Calculated properties

Q: What does r²SCAN give for CaCu4Si2 (I4/mcm)?
A: The energy above the hull (EAH) is 36 meV per atom, the cohesive energy (E_coh) is 4.13 eV atom⁻¹, the density of states at the Fermi energy is 0.26 per eV per atom, the bare Sommerfeld coefficient is 4.34 mJ/(mol K²) and the density is 5.70 g cm⁻³.

Task: estimate the r²SCAN result for the Sr-In compound SrIn3 (P63/mmc).
Answer: phonon entropy at 50 K 44.0 J/(mol K), phonon entropy at 100 K 97.6 J/(mol K), phonon entropy at 200 K 162.0 J/(mol K), phonon entropy at 298 K 201.2 J/(mol K), phonon entropy at 600 K 270.4 J/(mol K) and phonon entropy at 1000 K 321.2 J/(mol K)

Task: estimate the r²SCAN result for the Ba-Mg-Au-Zn compound BaMg4AuZn2 (R-3m).
Answer: energy above the hull (EAH) 107 meV per atom, cohesive energy (E_coh) 2.12 eV atom⁻¹, density of states at the Fermi energy 0.44 per eV per atom, bare Sommerfeld coefficient 8.32 mJ/(mol K²), density 4.83 g cm⁻³ and ΔEf with SOC -0.222 eV atom⁻¹

Q: What does PBEsol+DMFT give for the Ta-Ru-Co-Zn compound TaRuCoZn (F-43m)?
A: The electronic heat capacity coefficient is 1.364 mJ/(mol K²).